HSE06 with spin–orbit coupling gives p-type carriers in NaNbS₂ (sodium niobium sulfide) (P6₃/mmc) a thermopower S with 1e+18 carriers/cm³ at 600 K of 522 μV K⁻¹, a thermopower S with 1e+19 carriers/cm³ at 600 K of 327 μV K⁻¹, a thermopower S with 1e+20 carriers/cm³ at 600 K of 152 μV K⁻¹ and a thermopower S with 1e+21 carriers/cm³ at 600 K of 83 μV K⁻¹.
r²SCAN gives Na₂NpHfN₄ (sodium neptunium hafnium nitride) (P2/m) a modulus of rigidity (G) of 63.0 GPa, an elastic modulus of 160 GPa, a Poisson coefficient of 0.27, a crystal density of 7.93 g/cm^3, a K of 101 GPa and a universal elastic anisotropy index of 2.1.
r²SCAN gives 6H-perovskite Ba₃TiIr₂O₉ a calculated SOC-corrected band gap of 0.00 eV.
r²SCAN predicts that rhombohedral CuTi₂S₄ has a modulus of rigidity (G) of 47 GPa.